Calculated properties

[r2SCAN+rVV10] K2CuNbSe4 (Fddd, no. 70): volume of the conventional unit cell = 1816 Å³, number of atoms in the cell = 64, volume per atom = 28.38 Å³